Computed values

Calculations on CuPt3Ca3 (Cmcm) with r2SCAN yield a R(450 nm) of 43 %, a R(550 nm) of 44 %, a R(633 nm) of 50 % and a R(650 nm) of 51 %.
Calculations on PuP4O12 (C2/m) with r2SCAN+U yield an occupation n_2p per O atom of 5.0 and a band center ε_2p − E_VBM of occupied O states of -3.01 eV.
With v2-sregTM, we obtain for NbMgSr2O6 (C2/m) (biaxially strained by +3% in the (001) plane) a calculated energy band gap of 0.00 eV.
Calculations on AlNaS2 (C2/c) with SCAN (remark: doubtful: it includes the strain energy of another functional's geometry) yield a formation energy of -1.43 eV per atom.